First-principles data

trirutile zinc tantalate, antisite Ta on the Zn sublattice by DD-RSH-CAM (remark: further charges may be stable) → (3+/2+) level relative to the valence band maximum 4.54 eV, (3+/2+) level's depth below the conduction band minimum 0.92 eV, (2+/-) level relative to the valence band maximum 4.65 eV, (2+/-) level's depth below the conduction band minimum 0.81 eV
Ba4Nb2O9 (P63/m), K on Ba's site, site 4f at 1/3 2/3 0.14 by DD-RSH-CAM → (+/-) level relative to the valence band maximum 2.15 eV, (+/-) level's depth below the conduction band minimum 4.59 eV
Ga2GeO5 (No. 63), antisite Ga on the Ge sublattice by DFT-HSE06 → (2+/+) level relative to the valence band maximum 0.83 eV, (2+/+) level's depth below the conduction band minimum 3.72 eV, (+/-) level relative to the valence band maximum 1.25 eV, (+/-) level's depth below the conduction band minimum 3.29 eV
lanthanum zirconium oxide (La2Zr2O7) (No. 12), H interstitial by r2SCAN with HSE06 band edges → (+/-) level relative to the valence band maximum 3.83 eV, (+/-) level's depth below the conduction band minimum 1.80 eV
CdInPSe (No. 160), Dy substitutional on Cd by DFT-HSE06 (remark: 4f levels left out) → (+/0) level relative to the valence band maximum 1.35 eV, (+/0) level's depth below the conduction band minimum 0.01 eV
amorphous Sc2O3, interstitial Cu, mean over sites by DFT-r2SCAN (remark: the same calculation in HSE06 failed its lab check; a learned potential made the glass) → (2+/+) level relative to the valence band maximum 1.47 eV, (+/0) level relative to the valence band maximum 3.66 eV, (0/-) level relative to the valence band maximum 3.17 eV, (+/-) level relative to the valence band maximum 3.42 eV
Ga8As7P (F-43m), O on As's site, site 4a at 0 0 0 by DFT-HSE06 → (+/0) level relative to the valence band maximum 0.96 eV, (+/0) level's depth below the conduction band minimum 0.53 eV, (0/-) level relative to the valence band maximum 1.26 eV, (0/-) level's depth below the conduction band minimum 0.23 eV
orthorhombic ZnSiN2 (Pna21), N vacancy, site 4a at 0.11 0.15 0.41 by DFT-HSE06 (remark: further charges may be stable) → (3+/+) level relative to the valence band maximum 0.88 eV, (3+/+) level's depth below the conduction band minimum 3.95 eV, (+/0) level relative to the valence band maximum 3.65 eV, (+/0) level's depth below the conduction band minimum 1.18 eV, (0/-) level relative to the valence band maximum 3.93 eV, (0/-) level's depth below the conduction band minimum 0.90 eV
amorphous LaAlO (atomic ratio La:Al:O = 20:20:60), As substitutional on O, site-to-site average by DFT-HSE06 (remark: this method failed its lab check; a learned potential made the glass) → (+/0) level relative to the valence band maximum 3.22 eV, (+/0) level's depth below the conduction band minimum 2.04 eV, (0/-) level relative to the valence band maximum 2.88 eV, (0/-) level's depth below the conduction band minimum 2.39 eV, (+/-) level relative to the valence band maximum 3.05 eV, (+/-) level's depth below the conduction band minimum 2.21 eV
amorphous AlHfO (atomic ratio Al:Hf:O = 25:12.5:62.5), S substitutional on O, site-to-site average by DFT-HSE06 (remark: this method failed its lab check; a learned potential made the glass; the carrier often lies away from the defect) → (0/-) level relative to the valence band maximum 5.34 eV, (0/-) level's depth below the conduction band minimum 0.39 eV
YPtSb (F-43m), Sn on Sb's site by r2SCAN with HSE06 band edges (remark: Its formation energy is below zero at every Fermi level, so either the crystal takes up this defect in bulk, or a competing phase that would limit it isn't listed) → (0/-) level relative to the valence band maximum 0.01 eV, (0/-) level's depth below the conduction band minimum 0.78 eV
10H-zinc(II) sulfide (No. 186), vacancy on the Zn sublattice, on the 2b lattice site, (x, y, z) = (1/3, 2/3, 0.1) by r2SCAN with HSE06 band edges → (-/2-) level relative to the valence band maximum 1.33 eV, (-/2-) level's depth below the conduction band minimum 2.05 eV
MgGeN2 (Cm), N vacancy, site 2a at 0.44 0 0.8 by DFT-HSE06 (remark: further charges may be stable) → (+/0) level relative to the valence band maximum 2.60 eV, (+/0) level's depth below the conduction band minimum 0.16 eV
BaTi4O9 (Pmmn), Nb on Ti's site, site 4e at 0.25 0.54 0.69 by DD-RSH-CAM → (+/0) level relative to the valence band maximum 4.21 eV, (0/-) level relative to the valence band maximum 5.37 eV
Mg2Si2AsP3 (No. 5), Nb substitutional on Si by DD-RSH-CAM → (+/0) level relative to the valence band maximum 0.88 eV, (+/0) level's depth below the conduction band minimum 1.21 eV, (0/-) level relative to the valence band maximum 1.84 eV, (0/-) level's depth below the conduction band minimum 0.25 eV
scandium tellurate (Sc2TeO6) (No. 136), vacancy on the Te sublattice by DFT-HSE06 → (2-/4-) level relative to the valence band maximum 2.33 eV, (2-/4-) level's depth below the conduction band minimum 2.01 eV, (4-/6-) level relative to the valence band maximum 3.35 eV, (4-/6-) level's depth below the conduction band minimum 1.00 eV
CaZn2Sb2 (No. 164), antisite Zn on the Sb sublattice by r2SCAN+rVV10 with HSE06 band edges → (0/-) level relative to the valence band maximum 0.01 eV, (0/-) level's depth below the conduction band minimum 0.49 eV, (-/2-) level relative to the valence band maximum 0.45 eV, (-/2-) level's depth below the conduction band minimum 0.06 eV
monteponite (cadmium(II) oxide), F substitutional on O by DFT-HSE06 → (+/0) level relative to the valence band maximum 0.90 eV, (+/0) level's depth below the conduction band minimum 0.00 eV
Ba3P6O6N8 (No. 147), Mn substitutional on Ba, Wyckoff 2d, x = 1/3, y = 2/3, z = 0.11 by r2SCAN with HSE06 band edges (remark: further charges may be stable) → (0/-) level relative to the valence band maximum 4.31 eV, (0/-) level's depth below the conduction band minimum 1.72 eV, (-/3-) level relative to the valence band maximum 5.42 eV
β-gallia, Zr-N pair (Zr(Ga)–N(O)) by DFT-r2SCAN → (2+/+) level relative to the valence band maximum 0.34 eV, (+/0) level relative to the valence band maximum 0.96 eV
CdPtGeO5 (No. 15), vacancy on the Pt sublattice by r2SCAN with HSE06 band edges (remark: further charges may be stable) → (2-/4-) level relative to the valence band maximum 1.32 eV, (2-/4-) level's depth below the conduction band minimum 1.04 eV
Ca2LaNbO6 (R3), Mg on La's site by DFT-HSE06 → (+/-) level relative to the valence band maximum 1.06 eV, (+/-) level's depth below the conduction band minimum 4.26 eV
Ag3NbSe2S2 (Cmm2), W on Nb's site by DFT-HSE06 → (+/0) level relative to the valence band maximum 1.04 eV, (+/0) level's depth below the conduction band minimum 1.24 eV, (0/-) level relative to the valence band maximum 2.19 eV, (0/-) level's depth below the conduction band minimum 0.09 eV
Li8Nb2O9 (No. 2), H interstitial by r2SCAN with HSE06 band edges → (+/-) level relative to the valence band maximum 3.39 eV, (+/-) level's depth below the conduction band minimum 1.55 eV
CaSb10O10S6 (C2/c), O on S's site, site 8f at 0.17 0.07 0.31 by DFT-HSE06 (remark: The perfect crystal gains by a distortion that a defect or a carrier set off in another calculation, so it is probably unstable at 0 K, and these numbers are for the undistorted form) → (+/0) level relative to the valence band maximum 0.24 eV, (+/0) level's depth below the conduction band minimum 2.27 eV
CdSiAsP (Cc), O on P's site by DFT-HSE06 → (+/-) level relative to the valence band maximum 1.32 eV, (+/-) level's depth below the conduction band minimum 0.50 eV
Ca2Mg2GeSi (P4mm), Li on Ca's site, site 1b at 0.5 0.5 0.31 by r2SCAN with HSE06 band edges → (0/-) level relative to the valence band maximum 0.01 eV, (0/-) level's depth below the conduction band minimum 0.48 eV
ZnBe2Se3 (No. 9), N substitutional on Se, position 4a, x/a = 0.13, y/b = 0.26, z/c = 0.87 by r2SCAN with HSE06 band edges → (0/-) level relative to the valence band maximum 0.10 eV, (0/-) level's depth below the conduction band minimum 3.43 eV
AgCuAl2Te4 (No. 121), antisite Al on the Cu sublattice by r2SCAN+rVV10 with HSE06 band edges → (2+/0) level relative to the valence band maximum 1.05 eV, (2+/0) level's depth below the conduction band minimum 0.44 eV
Ga4As3P (P-43m), O on P's site by DFT-HSE06 → (+/-) level relative to the valence band maximum 1.15 eV, (+/-) level's depth below the conduction band minimum 0.52 eV
AgGaTe2 (I-42d), Ga on Te's site by DFT-HSE06 → (+/0) level relative to the valence band maximum 0.44 eV, (+/0) level's depth below the conduction band minimum 0.83 eV, (0/-) level relative to the valence band maximum 0.57 eV, (0/-) level's depth below the conduction band minimum 0.70 eV
Ba2Bi2O5 (No. 14), H interstitial by DFT-HSE06 → (+/-) level relative to the valence band maximum 2.62 eV, (+/-) level's depth below the conduction band minimum 0.38 eV